DFT results

At the Stillinger-Weber (force field) level, HgS3SeZn3 (R3m) shows a cell volume V (hexagonal axes, 24 atoms) of 526.2 Å³ and a volume per atom of 21.92 Å³.

At the SevenNet-l3i5 (machine-learned potential) level, HgK4P2 (R-3m) shows a unit cell volume (hexagonal axes, 21 atoms) of 767.6 Å³.

According to SevenNet-0 (machine-learned potential), AgIn2N (P4/mmm) has a unit cell volume of 97.23 Å³ and a number of formula units Z of 1.

At the r2SCAN+U level, GaMgO4V (P4122) shows a unit cell volume of 288.4 Å³ and a number of formula units Z of 4.

According to r²SCAN, BiRh2Si (Pmc21) has a conventional cell volume (8 atoms) of 141.0 Å³.

According to MACE-MPA-0 (machine-learned potential), VCoSi (Pnma) has a volume of the conventional unit cell of 144.6 Å³ and a number of formula units Z of 4.

According to PBE+D3(BJ), BiS2Sb3Te4 (R3m) has a unit cell volume (hexagonal axes, Z = 3) of 872.0 Å³.

According to GFN1-xTB (tight binding), Ge6Na (Cmcm) (remark: doubtful: it relaxed to a cell whose proportions differ from the given one's by over 8%) has a unit cell volume of 639.8 Å³ and a number of formula units Z of 4.

According to r2SCAN+D3(BJ), BrMgNZn (R3m) has a volume of the unit cell (hexagonal axes, 12 atoms) of 176.9 Å³.

At the r²SCAN level, Al2CGa (P63/mmc) shows a conventional cell volume (8 atoms) of 106.6 Å³.

At the PBE level, P2SbSnSr2 (P4mm) shows a cell volume (6 atoms) of 174.6 Å³.

At the MS2 level, L12 Pd3Y shows a cell volume V (Z = 1) of 67.64 Å³.

According to r²SCAN, Cr5Se4 (I4/m) (remark: doubtful: a missing or small moment may come from starting with too little spin, or none) has a volume of the conventional unit cell (18 atoms) of 289.4 Å³.

According to r2SCAN+rVV10, CuGeI3 (P21/m) has a volume of the unit cell of 317.6 Å³ and a number of atoms in the cell of 10.

At the SevenNet-l3i5 (machine-learned potential) level, O6SnTi2 (C222) shows a cell volume of 388.3 Å³ and a number of atoms in the cell of 18.

According to PBE, D019 Co3V has a cell volume of 86.64 Å³ and a number of formula units Z of 2.